DFT results

crystal  space group  system  functional  result
Sc3AlN2  P63/mmc  neutral Al vacancy, 48-atom cell  DFT-PBEsol  DOS within ~0.4 eV of E_F 0.393 states/eV per atom
potassium zirconium telluride (KZrTe₂)  R3m, #160  (112̄0) surface, slab thickness = 8.1 Å  DFT-r2SCAN  surface energy 0.35 J/m²
La5Ni2As  I4/mcm  -  DFT-r2SCAN  imaginary dielectric function ε_2 (interband only) at 3 eV 11; imaginary dielectric function ε_2 (interband only) at 5 eV 6.4
K₂GeSi₃O₉  P6₃/m, #176  -  DFT-r2SCAN  m*_DOS (electrons) 0.47 mₑ; effective density of states for electrons at T = 300 K 8e+18 cm⁻³; energy difference between the first and second conduction bands 1.76 eV; m_h* 2.8 mₑ; effective hole mass for density of states calculations 5.8 mₑ; effective density of states in the valence band at 300 K 3.5e+20 cm⁻³